First-principles data

HfOs3B4 (P63/m)
functional: r²SCAN
unit cell volume (16 atoms): 171.7 Å³
volume per atom: 10.73 Å³

Bi2Sb2P3I3 (#8)
functional: PBEsol
unit cell volume (Z = 2): 609.7 Å³
volume per atom: 30.48 Å³

V8SeS3 (#107)
functional: r²SCAN+D3(BJ)
unit-cell volume: 344.9 Å³
number of formula units Z: 2

Zn6SSe2Te3 (Pm)
functional: MACE-MPA-0 (machine-learned potential)
volume of the conventional unit cell: 311.5 Å³
number of formula units Z: 1

Ga3P2Sb (#119)
functional: PBEsol
unit cell volume (12 atoms): 272.2 Å³
volume per atom: 22.69 Å³

Cs2SeS2 (#36)
functional: r²SCAN
cell volume (Z = 4): 715.5 Å³

Sn5Si7 (#8)
functional: r²SCAN
volume of the unit cell (Z = 2): 617.9 Å³
volume per atom: 25.75 Å³

CsMgBiBr6 (P312)
functional: SOGGA
cell volume V (9 atoms): 352.8 Å³

Be4WN4 (P63/mmc)
functional: r²SCAN
volume of the conventional unit cell: 142.9 Å³
number of formula units Z: 2
volume per atom: 7.940 Å³

Pd2PtGe4 (#12)
functional: r²SCAN
unit-cell volume: 239.8 Å³
number of atoms in the cell: 14
volume per atom: 17.13 Å³

SnTeS4 (#10)
functional: HSE06+D3
unit cell volume: 145.3 Å³
number of atoms in the cell: 6

ordered Sn0.5Si0.25Ge0.25O2 (#44)
functional: PBEsol
unit cell volume: 250.3 Å³
number of atoms in the cell: 24